Computed values

orthorhombic RuWO5(100) surface (space group Pmma), 3.8 Å thin film | HSE03 (remark: doubtful) | density of states within about 0.2 eV of the Fermi energy: 0.367 states/eV per atom
single-layer indium monoselenide supported on indium(101) | r²SCAN+rVV10 with HSE06 band edges (remark: this method failed a lab check: a barrier's change between two contacts, against spectra) | n-type SBH: 0.139 eV | p-type SBH: 2.273 eV
orthorhombic La2Al4O9 (space group Pbam) | r²SCAN+SOC | spin-orbit-induced spin splitting in the valence band: 0.00 meV | valence-band spin-splitting coefficient α: 0.00 eV Å | CB spin splitting: 0.00 meV | SOC-induced spin-splitting parameter α (conduction band): 0.00 eV Å
orthorhombic La2PdPt2 (space group Immm) | r²SCAN | real permittivity ε′ at 633 nm: 2.5 | imaginary dielectric function ε_2(633 nm): 14
tetragonal SrIr2Si2 (space group I4/mmm) | r²SCAN (remark: metallic, and in good metals electrons carry most of the heat) | κ_el at 300 K from the Wiedemann–Franz relation: 48 W/(m·K) | Pugh's ratio B/G: 1.25 | longitudinal sound velocity: 4.92 km s⁻¹ | shear wave velocity: 3.06 km s⁻¹ | average speed of sound: 3.37 km s⁻¹ | T_D: 384 K | κ_L,min: 0.90 W/(m·K)
tetragonal CoAu2Pd (space group P4/mmm) | EAM (force field) | C44: 68.50 GPa | Poisson's ratio (Hill): 0.386 | polycrystalline P-wave velocity: 3.946 km s⁻¹ | transverse wave speed c_T in a polycrystalline solid: 1.700 km s⁻¹ | Debye temperature from elastic wave velocities: 232.4 K
triclinic AsPO2F6 (space group P-1), pressurized to 8 GPa | PBE0-1/3 | calculated minimum vertical band gap: 9.317 eV
triclinic (NH4)2Zn(H2P2O7)2·2H2O (space group P-1) | r²SCAN+rVV10 | Pugh's ratio B/G: 1.64 | longitudinal sound velocity: 4.48 km s⁻¹ | shear wave velocity: 2.59 km s⁻¹ | average speed of sound: 2.88 km s⁻¹ | T_D: 411 K | κ_L,min: 1.2 W/(m·K)
Ti3CrCo2 (space group Cmmm) | r²SCAN | imaginary part of the interband dielectric function at 0.5 eV: 62 | imaginary part of the interband dielectric function at 0.75 eV: 31 | imaginary part of the interband dielectric function at 1 eV: 24 | imaginary part of the interband dielectric function at 1.25 eV: 25 | imaginary part of the interband dielectric function at 1.5 eV: 24 | imaginary part of the interband dielectric function at 2 eV: 24
tetragonal La4N3 (space group I4/mmm) | optB88-vdW | density of states within about 0.2 eV of the Fermi energy: 0.406 states/eV per atom
MgSrAu2Zn2 (space group P-3m1) | r²SCAN | formation energy per atom: -0.6 eV atom⁻¹
tetragonal CsKI2 (space group P4/nmm) | HSE06 | calculated E_gap: 4.9 eV
monoclinic NaPr2OsO6 (space group P2_1/c), 600 K | r²SCAN | a-axis lattice thermal conductivity of a single 100 nm grain: 1.7 W/(m·K) | lattice thermal conductivity κ_L of an individual 100 nm crystallite along the b axis: 1.7 W/(m·K) | lattice thermal conductivity κ_L of an individual 100 nm crystallite along the c axis: 1.5 W/(m·K)
HgCd2ZnTe4 (space group I-4) | PBEsol | calculated E_gap: 0.4 eV
triclinic KCuSbCl6 (space group P1) | r²SCAN+rVV10 | energy separation to the next valence band of the same spin: 0.03 eV
rhombohedral RuPt (space group R-3m) | r²SCAN | 11 component of the elastic stiffness tensor in Voigt notation: 554 GPa | 12 component of the elastic stiffness tensor in Voigt notation: 206 GPa | 13 component of the elastic stiffness tensor in Voigt notation: 164 GPa | 33 component of the elastic stiffness tensor in Voigt notation: 462 GPa | 44 component of the elastic stiffness tensor in Voigt notation: 83.3 GPa | 14 component of the elastic stiffness tensor in Voigt notation: 18.0 GPa